DFT results

trigonal Ba₃SnTa₂O₉ (space group #164)
functional: DFT-r2SCAN
V/N: 15.4 Å³/atom

orthorhombic Ti₇CoCu₈ (space group #25), ε_[001] = +3%, uniaxial
functional: EAM (force field)
energy difference ΔE with respect to the unstrained lattice: 1.135 meV per atom
uniaxial stress (+ tensile, − compressive): 0.804 GPa

triclinic CuZn₂F₈ (space group #2)
functional: r²SCAN+SOC
μ_orb of Cu (spins ∥ [−0.66 1 −0.14]): 0.014 μB
μ_orb of Cu (spins ∥ [0.11 0.31 1]): 0.031 μB

tetragonal CuInCl₄ (space group #82)
functional: r²SCAN+rVV10 shifted to the HSE06 gap
E_onset (direct absorption, α = 1/μm): 2.93 eV
calculated onset energy in excess of the band gap E_g: 0.04 eV
E_onset (direct absorption, α = 10/μm): 3.77 eV
optical absorption coefficient for vertical transitions at a wavelength of 589 nm: 0.00 per μm
η_max of an ideal 0.5 μm thick solar cell (direct transitions only): 5.2 %

tetragonal HgCd₃Te₄ (space group #115)
functional: r²SCAN+rVV10 and r²SCAN
frequency ω of the strongest infrared-active mode: 142 cm-1
I_IR of the strongest band: 333 km/mol
summed IR intensity ΣI_IR: 1035 km/mol
highest infrared-active longitudinal optical mode frequency: 163 cm-1

orthorhombic Pd₆Au₅In (001) surface (space group #71), slab thickness = 12.5 Å
functional: r²SCAN+SOC
work function: 5.17 eV

rhombohedral BiInSe₃ (space group #160), nitrogen on the selenium site (N_Se), under growth conditions most conducive to the defect, on the 3a site at (0, 0, 0.39)
functional: r²SCAN+rVV10 with HSE06 band edges
formation energy for E_F in the middle of the band gap: 2.72 eV

tetragonal BaMnSbF (space group #129)
functional: r²SCAN+SOC
magnetic anisotropy energy density: 0.63 MJ/m³
magnetocrystalline energy: 0.38 meV per magnetic atom

Fe (110) on an Y₂SiO₅ (001) substrate
functional: r²SCAN+rVV10 with HSE06 band edges
electron injection barrier: 2.90 eV

tetragonal GaAlPBi (space group #115)
functional: DFT-HSE06
remark: doubtful: it includes the strain energy of another functional's geometry
formation energy: -0.21 eV atom⁻¹

Hf5TiC2N4 (space group P-3m1), neutral Hf vacancy (site 1 of 3), 36-atom cell, from the pure elements
functional: MACE-MPA-0 (machine-learned potential)
energy of formation: 4.92 eV

orthorhombic Ti₂TaAl₅ (space group #25)
functional: DFT-HSE06
lowest q = 0 optical phonon frequency ν_opt (minus sign if imaginary): 149.6 cm-1

CaVF6 (space group P-1)
functional: r²SCAN+U
minimum vanadium–fluorine bond distance d_min: 1.84 angstrom
minimum calcium–fluorine bond distance d_min: 2.24 angstrom

trigonal NiCoAsO₆ (space group #163)
functional: r²SCAN+U
magnetic moment: 0.44 μ_B/atom

tetragonal Mg₂GeSiAs₄ (space group #82)
functional: DFT-PBEsol
remark: without LO-TO splitting
highest-frequency Γ mode without LO–TO splitting: 381 cm-1

trigonal Sr₃Cu₄As₄ (space group #164)
functional: DFT-r2SCAN
imaginary part of the dielectric constant due to interband transitions at 3 eV: 9.5
imaginary part of the dielectric constant due to interband transitions at 5 eV: 7.0

monoclinic MgVP₂O₇ (space group #14)
functional: DFT-HSE06
calculated E_g (direct): 4.11 eV

epsilon-Ag₂V₄O₁₁ (space group #12), electrons in the conduction band
functional: r²SCAN+SOC
remark: The undoped crystal's own electrons and holes change the coefficient by 10 μV/K or more up to 10¹⁸ per cm³ at 600 K and up to 10¹⁹ at 900 K, and the second set's often at heavier doping and lower temperature too. Those values hang on the gap, and on giving electrons and holes the same relaxation time. r2SCAN usually makes a gap too narrow. HSE06 gives these bands a gap of 1.87 eV
maximum power factor divided by relaxation time at 300 K: 10 ×10¹⁰ W/(m K² s)
maximum power factor divided by relaxation time at 600 K: 16 ×10¹⁰ W/(m K² s)
maximum power factor divided by relaxation time at 900 K: 20 ×10¹⁰ W/(m K² s)

MoO(PO4) (space group Cc)
functional: r²SCAN+U
effective electron mass at 23° to the a direction: 0.97 mₑ
electron effective mass at 23° from the normal to the ab plane: 1.2 mₑ

monoclinic K₂CdSb₂ (space group #12)
functional: r²SCAN+rVV10
electronic density of states N(E_F) with SO coupling: 0.04 per eV per atom

C7H7BBr2O4 (space group P-1)
functional: r²SCAN+rVV10
main component V_zz of the EFG tensor at B: 3.11 ×10²¹ V/m²
B-site field-gradient asymmetry parameter: 0.21
B NQCC (absolute value): 3.06 MHz
highest-frequency B NQR line: 1.54 MHz

YTiN (space group Cmm2)
functional: DFT-r2SCAN
maximum local magnetic moment: 0.44 μB
magnetization: 0.02 T
abs(P(E_F)): 4 %
FM stabilisation energy against the most favourable competing order: -110 meV per magnetic atom

Sc3Fe2Zn (space group P4/mmm)
functional: DFT-r2SCAN
ħω_p: 4.15 eV
rms electron group velocity at E_F: 4.44 ×10⁵ m/s
ρλ: 13.9 ×10⁻¹⁶ Ω m²
minimum plasma frequency: 3.42 eV
largest principal value of ω_p: 4.48 eV
resistivity scaling figure of merit ρλ for the best axis: 11.7 ×10⁻¹⁶ Ω m²

tetragonal W₈OsSi₁₈ (space group #139)
functional: DFT-r2SCAN
V/N: 13.4 Å³/atom

trigonal RbNaTiBr₆ (space group #149)
functional: DFT-HSE06
calculated E_g (direct): 2.97 eV
calculated energy gap including spin-orbit interaction: 2.84 eV

triclinic Na₂S₂O₇ (space group #2)
functional: DFT-r2SCAN
electronic contribution to the dielectric constant: 2.26
ionic dielectric constant: 3.51
optical refractive index: 1.50
double refraction: 0.053
optical reflectivity at photon energies below E_g: 0.040
α_el: 9.84 Å³ per formula unit

IrN2 (space group P21/c), -1.5% biaxial strain in the (100) plane
functional: DFT-HSE06
electron effective mass: 1.60 mₑ

orthorhombic ScZr₅In₂ (space group #55)
functional: DFT-r2SCAN
mean atoms-in-molecules (AIM) basin volume for Sc: 13.4 Å^3
mean atoms-in-molecules (AIM) basin volume for Zr: 21.0 Å^3
mean atoms-in-molecules (AIM) basin volume for In: 29.9 Å^3

monoclinic Ca₂ZnSbAs (space group #11), 300 K
functional: r²SCAN+rVV10
median phonon MFP for thermal transport: 21 nm
median v_g of heat-carrying phonons: 2.1 km s⁻¹
median τ_ph (heat carriers): 10 ps

rutile-type RuO₂
functional: DFT-r2SCAN
phonon free energy F_ph(50 K): 75 meV per atom
phonon free energy F_ph(100 K): 75 meV per atom
phonon free energy F_ph(200 K): 69 meV per atom
phonon free energy F_ph(298 K): 57 meV per atom
phonon free energy F_ph(600 K): -15 meV per atom
phonon free energy F_ph(1000 K): -165 meV per atom

cubic PdAs₃ (space group #204)
functional: DFT-r2SCAN
magnetic moment: 0.00 μ_B/atom

Er4HfAs2Se2S (space group Immm)
functional: r²SCAN+rVV10
mass density: 9.12 g cm⁻³
decomposition energy (negative if stable): 84 meV per atom
density of states at the Fermi energy: 0.38 per eV per atom